We ran r²SCAN on monoclinic Tl₂Pt₅S₆ (P2₁/c, no. 14) and found that its volume of the conventional unit cell is 546.3 Å³ and its number of atoms in the cell is 26.
We ran PET-MAD-S 1.6 (machine-learned potential) on Mg2Zn2H5F3 (Cm) and found that its volume of the conventional unit cell (Z = 2) is 241.1 Å³.
When 1T-HfSe2 (P-3m1) is calculated with CHGNet 0.3.0+D3(BJ) (machine-learned potential), the volume of the conventional unit cell (Z = 1) is 71.64 Å³.
When A15 Ti₃Pd is calculated with EAM (force field), the volume of the conventional unit cell (Z = 2) is 140.5 Å³ and the volume per atom is 17.56 Å³.
We ran PET-OMat-S+D3(BJ) (machine-learned potential) on wurtzite MgTe and found that its volume of the conventional unit cell (4 atoms) is 132.2 Å³.
When tetragonal Hf₃TaRu₄ (P4/mmm, no. 123) is calculated with r²SCAN, the volume of the conventional unit cell (8 atoms) is 132.2 Å³ and the volume per atom is 16.53 Å³.
When rhombohedral K₂Sn₂O₃ (R3̄m, no. 166) is calculated with HSE06+D3, the volume of the conventional unit cell (hexagonal axes, Z = 3) is 424.0 Å³.
We ran r²SCAN+U on monoclinic Cu₂Nb₄O₁₁ (Cc, no. 9) and found that its volume of the conventional unit cell is 845.2 Å³, its number of atoms in the cell is 68 and its volume per atom is 12.43 Å³.